Calculated properties

| Formula | Space group | Functional | Volume of the unit cell [Å³] | Number of formula units Z | Volume per atom [Å³] |
|---|---|---|---|---|---|
| cubic BeWH4CO4 | F-43m, #216 | r²SCAN+rVV10 | 481.8 | 4 | 10.95 |